First-principles data

1. L12 Pt₃Ag in #221: PET-OMAD-S (machine-learned potential) unit cell volume 61.01 Å³, number of atoms in the cell 4, volume per atom 15.25 Å³
2. AgCd2GaS4 in Pmn21: BLYP unit cell volume (Z = 2) 409.4 Å³